Simulation summary

compound & space group & theory & result \\
\hline
CdZnO2 & R3m & PBEsol & unit cell volume (hexagonal axes) 167.0 Å³; number of formula units Z 3 \\
CuH$_4$GaO$_4$ & P2/m & PBE+D3(BJ) & unit cell volume (10 atoms) 84.52 Å³ \\
V2Mo2SSe7 & P3m1 & r2SCAN+rVV10 & unit cell volume 242.8 Å³; number of atoms in the cell 12 \\
MgZn5S6 & C222 & PBEsol & unit cell volume (Z = 2) 474.2 Å³ \\
Ni$_5$Al$_3$ & Cmmm & optB88-vdW & unit cell volume (Z = 2) 188.9 Å³ \\
Cs$_5$AuAsP & R3m & PBEsol & unit cell volume (hexagonal axes) 896.6 Å³; number of formula units Z 3 \\
CaCu5-type SrPt$_5$ & - & r2SCAN & unit cell volume (Z = 1) 112.9 Å³ \\
MAX-phase Ti$_2$CGa & - & PBE & unit cell volume (8 atoms) 110.5 Å³ \\
Hf$_2$ZrGa$_3$Al$_6$ & Fmmm & HSE06 & unit cell volume (Z = 4) 829.6 Å³; volume per atom 17.28 Å³ \\
InGa$_2$N$_3$ & I-4m2 & GFN1-xTB (tight binding) & unit cell volume 170.2 Å³; number of atoms in the cell 12 \\
La$_2$Ni$_8$SiGe & Immm & HSE06 & unit cell volume 343.7 Å³; number of atoms in the cell 24 \\
Sc3HfN4 & Cmmm & r2SCAN & unit cell volume (Z = 2) 182.4 Å³ \\
RbLa(CN$_2$)$_2$ & R-3m & r2SCAN+rVV10 & unit cell volume (hexagonal axes) 448.1 Å³; number of atoms in the cell 24; volume per atom 18.67 Å³ \\
Ti$_3$AlC$_2$ & P6$_3$/mmc & r2SCAN & unit cell volume 152.3 Å³; number of atoms in the cell 12 \\
HgMoNiIr & I4/mmm & HSE06 & unit cell volume 239.0 Å³; number of formula units Z 4; volume per atom 14.94 Å³ \\
HgCd$_7$S$_6$Se$_2$ & P3m1 & r2SCAN & unit cell volume 422.0 Å³; number of formula units Z 1 \\
Zr2(AsO4)2(SO4) & Pc & r2SCAN+rVV10 & unit cell volume 1032 Å³; number of formula units Z 4 \\
Rb$_3$VO$_8$ & I-42m & PBEsol+U & unit cell volume 376.5 Å³; number of atoms in the cell 24 \\
BaMnSb2 & I4/mmm & PET-OMat-S (machine-learned potential) & unit cell volume 488.6 Å³; number of atoms in the cell 16; volume per atom 30.54 Å³ \\
TlBiS$_2$ & R-3m & PET-OMat-S (machine-learned potential) & unit cell volume (hexagonal axes) 332.6 Å³; number of formula units Z 3; volume per atom 27.72 Å³ \\
Ba$_3$SrSn$_2$S$_8$ & C2 & HSE06 & unit cell volume 837.1 Å³; number of formula units Z 2 \\
TiRu$_3$ & I4/mmm & LDA & unit cell volume 108.4 Å³; number of formula units Z 2 \\
Bi$_4$Te$_5$ & R3m & r2SCAN+rVV10 & unit cell volume (hexagonal axes) 2848 Å³; number of atoms in the cell 81 \\
H4MgZnO4 & C2/m & PBE+D3(BJ) & unit cell volume 160.1 Å³; number of atoms in the cell 20 \\
GeWO4 & Pnna & r2SCAN & unit cell volume 315.4 Å³; number of formula units Z 4 \\
BaAuAs & P63/mmc & r2SCAN & unit cell volume 165.4 Å³; number of formula units Z 2; volume per atom 27.56 Å³ \\
Ca$_6$SiGeO$_2$ & Imm2 & r2SCAN0 & unit cell volume 414.2 Å³; number of atoms in the cell 20; volume per atom 20.71 Å³ \\
K$_2$CdSiTe$_4$ & I-42m & PBEsol & unit cell volume 510.4 Å³; number of atoms in the cell 16 \\
ScCo$_2$Al & Fm-3m & PBE & unit cell volume 212.5 Å³; number of atoms in the cell 16 \\
BaIr$_6$B$_2$ & P4/mmm & PBE & unit cell volume 146.5 Å³; number of atoms in the cell 9 \\
BaAu3Ge & P4/nmm & r2SCAN & unit cell volume 234.3 Å³; number of formula units Z 2 \\
Ga$_2$B$_2$P$_3$Sb & R3m & r2SCAN & unit cell volume (hexagonal axes) 421.3 Å³; number of atoms in the cell 24 \\